[a dielectric-dependent hybrid + SOC] Ca0.5Pb0.5Hf0.25Ti0.75O3/YScO3, pseudomorphic on SrTiO3(001): barrier height for holes going from Ca0.5Pb0.5Hf0.25Ti0.75O3 to YScO3 = 1.358 eV, theoretical band gap E_g of Ca0.5Pb0.5Hf0.25Ti0.75O3 = 2.361 eV, theoretical band gap E_g of YScO3 = 6.835 eV
[a dielectric-dependent hybrid + SOC] PbZrO3/LaSc0.75In0.25O3 on PbZrO3(001): barrier height for holes going from PbZrO3 to LaSc0.75In0.25O3 = 0.768 eV, theoretical band gap E_g of PbZrO3 = 3.495 eV, theoretical band gap E_g of LaSc0.75In0.25O3 = 6.292 eV
[HSE06 + SOC] AlGaN (Al fraction 0.25)/AlGaN (Al fraction 0.75), pseudomorphic on GaN(0001) (remark: this method failed a lab check: barrier for holes): barrier height for holes going from Al0.25Ga0.75N to Al0.75Ga0.25N = 0.227 eV
[HSE06 + SOC] AlAsP (P fraction 0.75)/MgSSe (Se fraction 0.5), pseudomorphic on GaAs(110): barrier height for holes going from AlAs0.25P0.75 to MgS0.5Se0.5 = 1.486 eV, theoretical band gap E_g of AlAs0.25P0.75 = 1.983 eV, theoretical band gap E_g of MgS0.5Se0.5 = 3.843 eV
[HSE06 + SOC] GaAsP (P fraction 0.125)/SiGe (Ge fraction 0.875), pseudomorphic on GaAs0.25P0.75(110): barrier height for holes going from GaAs0.875P0.125 to Si0.125Ge0.875 = -0.559 eV, theoretical band gap E_g of GaAs0.875P0.125 = 1.48 eV, theoretical band gap E_g of Si0.125Ge0.875 = 0.561 eV
[a dielectric-dependent hybrid + SOC] β-Ga2O3/β-(Al0.375Ga0.625)2O3, pseudomorphic on β-Al0.5Ga1.5O3(−201) (remark: this method failed a lab check: barrier for holes): barrier height for holes going from β-Ga2O3 to β-(Al0.375Ga0.625)2O3 = 0.131 eV
[a dielectric-dependent hybrid + SOC] K0.5Na0.5Ta0.5Nb0.5O3/LaAl0.25Sc0.75O3, pseudomorphic on K0.5Na0.5Ta0.5Nb0.5O3(001): barrier height for holes going from K0.5Na0.5Ta0.5Nb0.5O3 to LaAl0.25Sc0.75O3 = -0.095 eV, theoretical band gap E_g of K0.5Na0.5Ta0.5Nb0.5O3 = 3.460 eV, theoretical band gap E_g of LaAl0.25Sc0.75O3 = 6.293 eV
[HSE06 + SOC] Al0.125Ga0.875P0.6875Sb0.3125/GaAs, pseudomorphic on GaAs(001): barrier height for holes going from Al0.125Ga0.875P0.6875Sb0.3125 to GaAs = 0.118 eV, theoretical band gap E_g of Al0.125Ga0.875P0.6875Sb0.3125 = 1.480 eV, theoretical band gap E_g of GaAs = 1.304 eV
[HSE06 + SOC] AlGaAs (Al fraction 0.625)/Ge, pseudomorphic on GaAs(110): barrier height for holes going from Al0.625Ga0.375As to Ge = -0.996 eV, theoretical band gap E_g of Al0.625Ga0.375As = 1.952 eV, theoretical band gap E_g of Ge = 0.711 eV
[HSE06 + SOC] AlPSb (Sb fraction 0.25)/GaAs, pseudomorphic on GaAs(001): barrier height for holes going from AlP0.75Sb0.25 to GaAs = -0.356 eV, theoretical band gap E_g of AlP0.75Sb0.25 = 1.504 eV, theoretical band gap E_g of GaAs = 1.304 eV
[a dielectric-dependent hybrid + SOC] β-Al1.25Ga0.75O3/β-Al0.75Ga1.25O3 on β-Al0.75Ga1.25O3(001) (remark: this method failed a lab check: barrier for holes): barrier height for holes going from β-Al1.25Ga0.75O3 to β-Al0.75Ga1.25O3 = -0.152 eV
[HSE06 + SOC] CdS/InAlAs (In fraction 0.25), pseudomorphic on InP(110): barrier height for holes going from CdS to In0.25Al0.75As = -1.222 eV, theoretical band gap E_g of CdS = 2.087 eV, theoretical band gap E_g of In0.25Al0.75As = 1.713 eV
[HSE06 + SOC] In0.5625Al0.4375P/AlAs0.8125P0.1875 on In0.5625Al0.4375P(001): barrier height for holes going from In0.5625Al0.4375P to AlAs0.8125P0.1875 = -0.134 eV, theoretical band gap E_g of In0.5625Al0.4375P = 2.185 eV, theoretical band gap E_g of AlAs0.8125P0.1875 = 1.883 eV
[a dielectric-dependent hybrid + SOC] β-(Al0.625Ga0.375)2O3/β-AlGaO3, pseudomorphic on β-Al0.5Ga1.5O3(−201) (remark: this method failed a lab check: barrier for holes): barrier height for holes going from β-(Al0.625Ga0.375)2O3 to β-AlGaO3 = -0.089 eV
[a dielectric-dependent hybrid + SOC] β-(Al0.125Ga0.875)2O3/β-AlIn0.25Ga0.75O3, pseudomorphic on β-AlIn0.25Ga0.75O3(001) (remark: this method failed a lab check: barrier for holes): barrier height for holes going from β-(Al0.125Ga0.875)2O3 to β-AlIn0.25Ga0.75O3 = 0.144 eV
[a dielectric-dependent hybrid + SOC] PbZr0.5Ti0.5O3/PbHf0.75Sn0.25O3, pseudomorphic on PbZr0.75Ti0.25O3(001): barrier height for holes going from PbZr0.5Ti0.5O3 to PbHf0.75Sn0.25O3 = 0.131 eV, theoretical band gap E_g of PbZr0.5Ti0.5O3 = 3.165 eV, theoretical band gap E_g of PbHf0.75Sn0.25O3 = 3.633 eV
[a dielectric-dependent hybrid + SOC] LaGaO3/LaAl0.5Ga0.5O3 on SrTiO3(001): barrier height for holes going from LaGaO3 to LaAl0.5Ga0.5O3 = -0.085 eV, theoretical band gap E_g of LaGaO3 = 5.777 eV, theoretical band gap E_g of LaAl0.5Ga0.5O3 = 5.631 eV
[HSE06 + SOC] Zn0.625Cd0.375S/AlP on Zn0.375Mg0.625S(110): barrier height for holes going from Zn0.625Cd0.375S to AlP = -0.689 eV, theoretical band gap E_g of Zn0.625Cd0.375S = 2.737 eV, theoretical band gap E_g of AlP = 2.166 eV
[a dielectric-dependent hybrid + SOC] La0.5Y0.5InO3/LaInO3, pseudomorphic on LaInO3(001): barrier height for holes going from La0.5Y0.5InO3 to LaInO3 = -0.081 eV, theoretical band gap E_g of La0.5Y0.5InO3 = 4.668 eV, theoretical band gap E_g of LaInO3 = 4.780 eV
[a dielectric-dependent hybrid + SOC] β-(Al0.125Ga0.875)2O3/β-Al0.25In0.5Ga1.25O3, pseudomorphic on β-Ga2O3(010) (remark: this method failed a lab check: barrier for holes): barrier height for holes going from β-(Al0.125Ga0.875)2O3 to β-Al0.25In0.5Ga1.25O3 = -0.121 eV
[HSE06 + SOC] GaN/In0.25Ga0.75N on GaN(10−10) (remark: this method failed a lab check: barrier for holes): barrier height for holes going from GaN to In0.25Ga0.75N = -0.204 eV
[a dielectric-dependent hybrid + SOC] β-Ga2O3/β-AlGaO3, pseudomorphic on β-AlGaO3(001) (remark: this method failed a lab check: barrier for holes): barrier height for holes going from β-Ga2O3 to β-AlGaO3 = 0.099 eV
[a dielectric-dependent hybrid + SOC] β-AlGaO3/β-Al0.5Ga1.5O3 on β-Ga2O3(−201) (remark: this method failed a lab check: barrier for holes): barrier height for holes going from β-AlGaO3 to β-Al0.5Ga1.5O3 = -0.153 eV
[a dielectric-dependent hybrid + SOC] BaZr0.5Ti0.5O3/Ba0.5Ca0.5Hf0.5Ti0.5O3, pseudomorphic on Ba0.5Ca0.5Hf0.5Ti0.5O3(001): barrier height for holes going from BaZr0.5Ti0.5O3 to Ba0.5Ca0.5Hf0.5Ti0.5O3 = 0.147 eV, theoretical band gap E_g of BaZr0.5Ti0.5O3 = 4.12 eV, theoretical band gap E_g of Ba0.5Ca0.5Hf0.5Ti0.5O3 = 4.56 eV
[HSE06 + SOC] GaN/AlN, pseudomorphic on Al0.3125Ga0.6875N(0001) (remark: this method failed a lab check: barrier for holes): barrier height for holes going from GaN to AlN = 0.602 eV; vs experiment: the interface of AlN with GaN: valence band offset 0.7 eV (GaN's edge is the higher)
[a dielectric-dependent hybrid + SOC] KTaO3/AgTa0.75Sb0.25O3, pseudomorphic on AgTa0.75Sb0.25O3(001): barrier height for holes going from KTaO3 to AgTa0.75Sb0.25O3 = -0.634 eV, theoretical band gap E_g of KTaO3 = 3.835 eV, theoretical band gap E_g of AgTa0.75Sb0.25O3 = 3.490 eV
[HSE06 + SOC] Al0.25Ga0.75As0.75P0.25/ZnS0.5625Se0.1875Te0.25 on GaAs(110): barrier height for holes going from Al0.25Ga0.75As0.75P0.25 to ZnS0.5625Se0.1875Te0.25 = 0.509 eV, theoretical band gap E_g of Al0.25Ga0.75As0.75P0.25 = 1.772 eV, theoretical band gap E_g of ZnS0.5625Se0.1875Te0.25 = 2.132 eV
[HSE06 + SOC] Ge/In0.1875Al0.1875Ga0.625As0.75P0.25 on GaAs(110): barrier height for holes going from Ge to In0.1875Al0.1875Ga0.625As0.75P0.25 = 0.727 eV, theoretical band gap E_g of Ge = 0.711 eV, theoretical band gap E_g of In0.1875Al0.1875Ga0.625As0.75P0.25 = 1.60 eV
[a dielectric-dependent hybrid + SOC] Ca0.5Pb0.5Zr0.25Ti0.75O3/CaSnO3, pseudomorphic on NdScO3(001): barrier height for holes going from Ca0.5Pb0.5Zr0.25Ti0.75O3 to CaSnO3 = 1.960 eV, theoretical band gap E_g of Ca0.5Pb0.5Zr0.25Ti0.75O3 = 2.421 eV, theoretical band gap E_g of CaSnO3 = 4.693 eV
[HSE06 + SOC] In0.375Al0.625P0.9375Sb0.0625/ZnS0.25Te0.75 on In0.3125Ga0.6875As(110): barrier height for holes going from In0.375Al0.625P0.9375Sb0.0625 to ZnS0.25Te0.75 = -0.269 eV, theoretical band gap E_g of In0.375Al0.625P0.9375Sb0.0625 = 1.83 eV, theoretical band gap E_g of ZnS0.25Te0.75 = 1.75 eV
[a dielectric-dependent hybrid + SOC] AgNbO3/KTa0.25Sb0.75O3 on SrTiO3(001): barrier height for holes going from AgNbO3 to KTa0.25Sb0.75O3 = 1.442 eV, theoretical band gap E_g of AgNbO3 = 2.178 eV, theoretical band gap E_g of KTa0.25Sb0.75O3 = 3.582 eV
[HSE06 + SOC] InAs0.6875Sb0.3125/GaSb on GaSb(001): barrier height for holes going from InAs0.6875Sb0.3125 to GaSb = -0.215 eV, theoretical band gap E_g of GaSb = 0.589 eV